{"formula": "Ba3Ga2SnO8", "sg": "P-3m1", "xc": "r2SCAN shifted to the HSE06 gap", "E_onset (direct absorption, α = 1/μm) [eV]": 4.09, "computed energy difference ΔE (absorption onset minus band gap) [eV]": 0.15, "E_onset (direct absorption, α = 10/μm) [eV]": 5.15, "direct absorption coefficient at 589 nm [per μm]": 0.00, "ideal PCE at 0.5 μm absorber thickness (direct transitions only) [%]": 0.0}
{"formula": "Pr3NbO7", "sg": "Cmcm", "xc": "r2SCAN shifted to the HSE06 gap", "remark": "4f levels left out", "E_onset (direct absorption, α = 1/μm) [eV]": 4.65, "computed energy difference ΔE (absorption onset minus band gap) [eV]": 0.36, "E_onset (direct absorption, α = 10/μm) [eV]": 4.96, "direct absorption coefficient at 589 nm [per μm]": 0.00, "ideal PCE at 0.5 μm absorber thickness (direct transitions only) [%]": 0.0}
{"formula": "Bi2CsCl7", "sg": "No. 65", "xc": "r2SCAN+rVV10 shifted to the HSE06 gap", "E_onset (direct absorption, α = 1/μm) [eV]": 2.90, "computed energy difference ΔE (absorption onset minus band gap) [eV]": 0.30, "E_onset (direct absorption, α = 10/μm) [eV]": 3.00, "direct absorption coefficient at 589 nm [per μm]": 0.00, "ideal PCE at 0.5 μm absorber thickness (direct transitions only) [%]": 5.1}
{"formula": "Cs2KIF8", "sg": "I-4m2", "xc": "r2SCAN shifted to the HSE06 gap+SOC", "E_onset (direct absorption, α = 1/μm) [eV]": 4.98, "computed energy difference ΔE (absorption onset minus band gap) [eV]": 0.01, "E_onset (direct absorption, α = 10/μm) [eV]": 4.98, "direct absorption coefficient at 589 nm [per μm]": 0.00, "ideal PCE at 0.5 μm absorber thickness (direct transitions only) [%]": 0.0}
{"formula": "Li2AcPuF8", "sg": "I-4", "xc": "r2SCAN shifted to the HSE06 gap", "E_onset (direct absorption, α = 1/μm) [eV]": 4.21, "computed energy difference ΔE (absorption onset minus band gap) [eV]": 0.50, "E_onset (direct absorption, α = 10/μm) [eV]": 6.85, "direct absorption coefficient at 589 nm [per μm]": 0.00, "ideal PCE at 0.5 μm absorber thickness (direct transitions only) [%]": 0.1}
{"formula": "vivianite-type Ni3(PO4)2·8H2O", "xc": "r2SCAN+U+rVV10 shifted to the HSE06 gap", "E_onset (direct absorption, α = 1/μm) [eV]": 5.95, "computed energy difference ΔE (absorption onset minus band gap) [eV]": 0.31, "E_onset (direct absorption, α = 10/μm) [eV]": 6.42, "direct absorption coefficient at 589 nm [per μm]": 0.00, "ideal PCE at 0.5 μm absorber thickness (direct transitions only) [%]": 0.0}
{"formula": "HgCuNa2F6", "sg": "No. 14", "xc": "r2SCAN shifted to the HSE06 gap", "E_onset (direct absorption, α = 1/μm) [eV]": 4.22, "computed energy difference ΔE (absorption onset minus band gap) [eV]": 0.07, "E_onset (direct absorption, α = 10/μm) [eV]": 5.67, "direct absorption coefficient at 589 nm [per μm]": 0.00, "ideal PCE at 0.5 μm absorber thickness (direct transitions only) [%]": 0.0}
{"formula": "EuSrH2I2", "sg": "No. 99", "xc": "r2SCAN+rVV10 shifted to the HSE06 gap", "E_onset (direct absorption, α = 1/μm) [eV]": 3.15, "computed energy difference ΔE (absorption onset minus band gap) [eV]": 0.39, "E_onset (direct absorption, α = 10/μm) [eV]": 3.37, "direct absorption coefficient at 589 nm [per μm]": 0.00, "ideal PCE at 0.5 μm absorber thickness (direct transitions only) [%]": 3.1}
{"formula": "TaSnF7", "sg": "No. 11", "xc": "r2SCAN shifted to the HSE06 gap", "E_onset (direct absorption, α = 1/μm) [eV]": 5.62, "computed energy difference ΔE (absorption onset minus band gap) [eV]": 0.05, "E_onset (direct absorption, α = 10/μm) [eV]": 5.68, "direct absorption coefficient at 589 nm [per μm]": 0.00, "ideal PCE at 0.5 μm absorber thickness (direct transitions only) [%]": 0.0}
{"formula": "MnBa3Sb2O9", "sg": "No. 15", "xc": "r2SCAN+U shifted to the HSE06 gap", "E_onset (direct absorption, α = 1/μm) [eV]": 3.77, "computed energy difference ΔE (absorption onset minus band gap) [eV]": 0.71, "E_onset (direct absorption, α = 10/μm) [eV]": 4.45, "direct absorption coefficient at 589 nm [per μm]": 0.00, "ideal PCE at 0.5 μm absorber thickness (direct transitions only) [%]": 0.8}
{"formula": "potassium fluoroboratoberyllate (KBe2(BO3)F2)", "sg": "No. 155", "xc": "r2SCAN shifted to the HSE06 gap", "E_onset (direct absorption, α = 1/μm) [eV]": 8.76, "computed energy difference ΔE (absorption onset minus band gap) [eV]": 0.63, "E_onset (direct absorption, α = 10/μm) [eV]": 9.95, "direct absorption coefficient at 589 nm [per μm]": 0.00, "ideal PCE at 0.5 μm absorber thickness (direct transitions only) [%]": 0.0}
{"formula": "C26H40FeN2O2", "sg": "No. 2", "xc": "r2SCAN+rVV10 shifted to the HSE06 gap", "E_onset (direct absorption, α = 1/μm) [eV]": 6.04, "computed energy difference ΔE (absorption onset minus band gap) [eV]": 1.03, "E_onset (direct absorption, α = 10/μm) [eV]": 6.38, "direct absorption coefficient at 589 nm [per μm]": 0.00, "ideal PCE at 0.5 μm absorber thickness (direct transitions only) [%]": 0.0}
{"formula": "lithium metaniobate (LiNbO3)", "sg": "No. 62", "xc": "r2SCAN shifted to the HSE06 gap", "E_onset (direct absorption, α = 1/μm) [eV]": 4.02, "computed energy difference ΔE (absorption onset minus band gap) [eV]": 0.10, "E_onset (direct absorption, α = 10/μm) [eV]": 4.14, "direct absorption coefficient at 589 nm [per μm]": 0.00, "ideal PCE at 0.5 μm absorber thickness (direct transitions only) [%]": 0.0}
{"formula": "KSbCl6", "sg": "No. 15", "xc": "r2SCAN+rVV10 shifted to the HSE06 gap", "E_onset (direct absorption, α = 1/μm) [eV]": 3.52, "computed energy difference ΔE (absorption onset minus band gap) [eV]": 0.24, "E_onset (direct absorption, α = 10/μm) [eV]": 3.79, "direct absorption coefficient at 589 nm [per μm]": 0.00, "ideal PCE at 0.5 μm absorber thickness (direct transitions only) [%]": 1.2}
{"formula": "tetracalcium phosphate (TetCP)", "xc": "r2SCAN shifted to the HSE06 gap", "E_onset (direct absorption, α = 1/μm) [eV]": 6.57, "computed energy difference ΔE (absorption onset minus band gap) [eV]": 0.38, "E_onset (direct absorption, α = 10/μm) [eV]": 7.73, "direct absorption coefficient at 589 nm [per μm]": 0.00, "ideal PCE at 0.5 μm absorber thickness (direct transitions only) [%]": 0.0}
{"formula": "RbLiN2H4", "sg": "No. 62", "xc": "r2SCAN+rVV10 shifted to the HSE06 gap", "E_onset (direct absorption, α = 1/μm) [eV]": 4.44, "computed energy difference ΔE (absorption onset minus band gap) [eV]": 0.33, "E_onset (direct absorption, α = 10/μm) [eV]": 6.38, "direct absorption coefficient at 589 nm [per μm]": 0.00, "ideal PCE at 0.5 μm absorber thickness (direct transitions only) [%]": 0.0}
{"formula": "CaH4I2O10·4H2O", "sg": "No. 15", "xc": "r2SCAN+rVV10 shifted to the HSE06 gap", "E_onset (direct absorption, α = 1/μm) [eV]": 4.60, "computed energy difference ΔE (absorption onset minus band gap) [eV]": 0.25, "E_onset (direct absorption, α = 10/μm) [eV]": 5.25, "direct absorption coefficient at 589 nm [per μm]": 0.00, "ideal PCE at 0.5 μm absorber thickness (direct transitions only) [%]": 0.0}
{"formula": "C22H22CoN4O6", "sg": "No. 2", "xc": "r2SCAN+rVV10 shifted to the HSE06 gap", "E_onset (direct absorption, α = 1/μm) [eV]": 3.38, "computed energy difference ΔE (absorption onset minus band gap) [eV]": 0.17, "direct absorption coefficient at 589 nm [per μm]": 0.00, "ideal PCE at 0.5 μm absorber thickness (direct transitions only) [%]": 1.4}
{"formula": "KYPdCl6", "sg": "P312", "xc": "r2SCAN+rVV10 shifted to the HSE06 gap", "E_onset (direct absorption, α = 1/μm) [eV]": 2.82, "computed energy difference ΔE (absorption onset minus band gap) [eV]": 0.07, "E_onset (direct absorption, α = 10/μm) [eV]": 3.61, "direct absorption coefficient at 589 nm [per μm]": 0.00, "ideal PCE at 0.5 μm absorber thickness (direct transitions only) [%]": 3.1}
{"formula": "C5H4N4O", "sg": "No. 15", "xc": "r2SCAN+rVV10 shifted to the HSE06 gap", "E_onset (direct absorption, α = 1/μm) [eV]": 4.27, "computed energy difference ΔE (absorption onset minus band gap) [eV]": 0.35, "E_onset (direct absorption, α = 10/μm) [eV]": 4.30, "direct absorption coefficient at 589 nm [per μm]": 0.00, "ideal PCE at 0.5 μm absorber thickness (direct transitions only) [%]": 0.0}
{"formula": "Ga2HgSrCl8", "sg": "No. 148", "xc": "r2SCAN+rVV10 shifted to the HSE06 gap", "E_onset (direct absorption, α = 1/μm) [eV]": 3.67, "computed energy difference ΔE (absorption onset minus band gap) [eV]": 0.29, "E_onset (direct absorption, α = 10/μm) [eV]": 5.38, "direct absorption coefficient at 589 nm [per μm]": 0.00, "ideal PCE at 0.5 μm absorber thickness (direct transitions only) [%]": 0.5}
{"formula": "RbNi4P3O12", "sg": "No. 58", "xc": "r2SCAN+U shifted to the HSE06 gap", "E_onset (direct absorption, α = 1/μm) [eV]": 5.00, "computed energy difference ΔE (absorption onset minus band gap) [eV]": 0.41, "E_onset (direct absorption, α = 10/μm) [eV]": 5.47, "direct absorption coefficient at 589 nm [per μm]": 0.00, "ideal PCE at 0.5 μm absorber thickness (direct transitions only) [%]": 0.0}
{"formula": "C4HCl2NO2", "sg": "No. 14", "xc": "r2SCAN+rVV10 shifted to the HSE06 gap", "E_onset (direct absorption, α = 1/μm) [eV]": 3.36, "computed energy difference ΔE (absorption onset minus band gap) [eV]": 0.11, "E_onset (direct absorption, α = 10/μm) [eV]": 3.44, "direct absorption coefficient at 589 nm [per μm]": 0.00, "ideal PCE at 0.5 μm absorber thickness (direct transitions only) [%]": 2.0}
{"formula": "C20H25NO4", "sg": "No. 1", "xc": "r2SCAN+rVV10 shifted to the HSE06 gap", "E_onset (direct absorption, α = 1/μm) [eV]": 3.88, "computed energy difference ΔE (absorption onset minus band gap) [eV]": 0.05, "E_onset (direct absorption, α = 10/μm) [eV]": 3.88, "direct absorption coefficient at 589 nm [per μm]": 0.00, "ideal PCE at 0.5 μm absorber thickness (direct transitions only) [%]": 0.1}